Ba₂InMnO₅ (Ima2) | r2SCAN+U | unit-cell volume 557.3 Å³ | number of formula units Z 4
BaCaO₆Ti₂ (Pmm2) | GGA-PBEsol | unit cell volume (10 atoms) 122.2 Å³
cubic BaO₃Ti | revTPSS | volume of the unit cell (Z = 1) 63.80 Å³ | volume per atom 12.76 Å³
N₄Sr₄Zr (P1̄) | r2SCAN+rVV10 | volume of the unit cell 351.4 Å³ | number of formula units Z 2
AgCdKS₂ (P2/c) | r2SCAN+rVV10 | cell volume V 255.2 Å³ | number of formula units Z 2
AlGeLiO₄ (I4̄) | PET-MAD-S 1.6 (machine-learned potential) | unit-cell volume (14 atoms) 169.6 Å³
InKO₆Te₂ (Pnma) | GGA-PBEsol | unit cell volume 634.8 Å³ | number of atoms in the cell 40 | volume per atom 15.87 Å³
SnSbAs2 (R3m) | r2SCAN+rVV10 | unit cell volume (hexagonal axes) 306.0 Å³ | number of atoms in the cell 12